Calculated properties

According to BEEF-vdW, Ti$_2$WCo$_3$AlGe$_2$ (space group Pm, monoclinic) (remark: another spin order may be lower) has a total magnetic moment per formula unit of 0.66 μB.

At the DFT (PBEsol) level, ScIrCoGe (space group F-43m) (remark: another spin order may be lower) shows a total magnetic moment per formula unit of 1.01 μB.

According to rev-vdW-DF2, SrCaCu2O4 (space group Amm2) has a total magnetic moment per formula unit of 0.00 μB.

At the r2SCAN meta-GGA level, Sc2IrO5 (space group P2/m) shows a total magnetic moment per formula unit of 0.00 μB.

At the r²SCAN+rVV10 level, Pb$_2$AuBr$_6$ (lead gold bromide) (space group P2$_1$/c, monoclinic) shows a total magnetic moment per formula unit of 0.00 μB.

At the r2SCAN meta-GGA level, RbGd$_2$CuTe$_4$ (rubidium gadolinium copper telluride) (space group Cmcm, orthorhombic) shows a total magnetic moment per formula unit of 0.00 μB.

At the r2SCAN meta-GGA level, ScZrRu2 (space group Fm-3m) shows a total magnetic moment per formula unit of 0.00 μB.

According to r2SCAN meta-GGA, InZr$_6$Sn$_{16}$RuO$_{48}$ (space group P-31m, trigonal) (remark: the magnetic order is undecided) has a total magnetic moment per formula unit of 3.00 μB.

At the DFT (PBEsol) level, Mn$_2$GaAl intermetallic (space group Pmmm, orthorhombic) (remark: other calculations of this phase find no net moment) shows a total magnetic moment per formula unit of 4.83 μB.

At the r2SCAN meta-GGA level, ScMoB4 (space group Immm) shows a total magnetic moment per formula unit of 0.00 μB.

According to DFT (PBEsol), RhIn$_3$Te (rhodium indium telluride) (space group Pnma, orthorhombic) has a total magnetic moment per formula unit of 0.00 μB.

According to r²SCAN+rVV10, Li$_6$Nb$_2$O$_7$ (lithium niobium oxide) (space group P-1, triclinic) has a total magnetic moment per formula unit of 0.00 μB.

At the r2SCAN meta-GGA level, Ti$_2$MoB$_2$ (titanium molybdenum boride) (space group P4/mbm, tetragonal) shows a total magnetic moment per formula unit of 0.00 μB.

According to r2SCAN meta-GGA, MgCuO2 (space group I4_1/amd) has a total magnetic moment per formula unit of 0.00 μB.

At the r2SCAN meta-GGA level, CsNa$_2$CaPt$_6$B$_2$ (space group P6/mmm, hexagonal) shows a total magnetic moment per formula unit of 0.00 μB.

At the r2SCAN meta-GGA level, La$_{12}$Co$_5$Ge (lanthanum cobalt germanide) (space group Immm, orthorhombic) shows a total magnetic moment per formula unit of 0.00 μB.

According to r2SCAN meta-GGA, KAcSnS$_4$ (potassium actinium tin sulfide) (space group P2$_1$, monoclinic) has a total magnetic moment per formula unit of 0.00 μB.

According to r2SCAN meta-GGA, Ca$_3$YCuSi$_7$ (calcium yttrium copper silicide) (space group P-6m2, hexagonal) has a total magnetic moment per formula unit of 0.00 μB.

According to r2SCAN meta-GGA, ZrGe2N4 (space group P4122) has a total magnetic moment per formula unit of 0.00 μB.

At the vdW-DF-cx level, BaIrSi (barium iridium silicide) (space group P4/nmm, tetragonal) shows a total magnetic moment per formula unit of 0.30 μB.

At the HSE06 hybrid DFT level, TiBiS$_2$ (titanium bismuth sulfide) (space group P-6m2, hexagonal) (remark: another spin order may be lower) shows a total magnetic moment per formula unit of 0.97 μB.

According to DFT (PBEsol), CoCuO$_4$ (cobalt copper oxide) (space group Cmmm, orthorhombic) (remark: another spin order may be lower) has a total magnetic moment per formula unit of 1.86 μB.

According to r²SCAN+rVV10, NaCd$_2$AlTe$_4$ (sodium cadmium aluminum telluride) (space group Pmn2$_1$, orthorhombic) has a total magnetic moment per formula unit of 0.00 μB.

According to r2SCAN meta-GGA, VCrFe intermetallic (space group P4/nmm, tetragonal) (remark: doubtful; other calculations of this phase find no net moment) has a total magnetic moment per formula unit of 1.49 μB.

At the DFT-LDA level, Pb$_2$TiCrO$_6$ (lead titanium chromium oxide) (space group P4/mmm, tetragonal) (remark: another spin order may be lower) shows a total magnetic moment per formula unit of 1.97 μB.

According to PBE0, Ba$_{17}$SrCa$_9$O$_{27}$ (barium strontium calcium oxide) (space group P3m1, trigonal) has a total magnetic moment per formula unit of 0.00 μB.

At the r²SCAN+U level, Rb$_3$NiO$_2$(O$_2$)$_2$ (space group P1, triclinic) shows a total magnetic moment per formula unit of 2.0 μB.

At the r2SCAN meta-GGA level, CoNi3H8 (space group Pm-3m) (remark: the magnetic order is undecided) shows a total magnetic moment per formula unit of 0.00 μB.

At the r2SCAN meta-GGA level, HfTaC$_2$ (hafnium tantalum carbide) (space group I4$_1$/amd, tetragonal) shows a total magnetic moment per formula unit of 0.00 μB.

At the DFT (PBEsol) level, FeCoPdAu (space group Pmmm) (remark: another spin order may be lower) shows a total magnetic moment per formula unit of 5.16 μB.

At the r2SCAN meta-GGA level, Ca2PdBe3 (space group R-3m) shows a total magnetic moment per formula unit of 0.00 μB.

According to DFT (PBEsol), Ta2NiAs (space group P21/m) has a total magnetic moment per formula unit of 0.00 μB.